Crystal	Space group	System	measured	Theory	Remark	Result
RhBO3	No. 167	electrons	-	r2SCAN + spin-orbit coupling	The undoped crystal's own electrons and holes change the coefficient by 10 μV/K or more up to 10¹⁸ per cm³ at 900 K, and the second set's often at heavier doping and lower temperature too. Those values hang on the gap, and on giving electrons and holes the same relaxation time. r2SCAN usually makes a gap too narrow. HSE06 gives these bands a gap of 3.13 eV	Seebeck coefficient S at T = 300 K and doping concentration 1e+18 cm⁻³ -697 μV K⁻¹; Seebeck coefficient S at T = 300 K and doping concentration 1e+19 cm⁻³ -499 μV K⁻¹; Seebeck coefficient S at T = 300 K and doping concentration 1e+20 cm⁻³ -306 μV K⁻¹; Seebeck coefficient S at T = 300 K and doping concentration 1e+21 cm⁻³ -147 μV K⁻¹
intermetallic Fe2Co9Pd	No. 156	-2% uniaxial deformation along [0001]	-	DFT-PBEsol	-	mean ε_trans 0.457 %
chalcopyrite LiGaTe2	I-42d	-	-	DFT-r2SCAN	-	modulus of rigidity 15 GPa; Young's modulus 37 GPa
PbGe2Si5	No. 25	under 6 GPa pressure	-	DFT-r2SCAN	doubtful	imaginary part of the refractive index at 589 nm 0.387
amorphous N50Si50 at 3.029 g/cm³	-	-	-	r2SCAN+rVV10	a learned potential made the glass	Cahill-Pohl minimum thermal conductivity at 300 K 1.6 W/m-K; high-temperature amorphous limit of thermal conductivity (Cahill–Pohl) 2.4 W/m-K; longitudinal acoustic velocity 10.0 km/s; transverse sound velocity vt 5.82 km/s
TlCl	Pm-3m	-	formation enthalpy -204 kJ/mol (CsCl type)	r2SCAN+D4	-	E_f -1.2 eV/atom
SrScPt2Cu	I-4m2	-	-	DFT-r2SCAN	-	reflectance dip wavelength 470 nm; reflectivity at the dip 40 %
SmPtGa	Pnma	-	-	DFT-r2SCAN	4f levels left out	calculated energy band gap 0.0 eV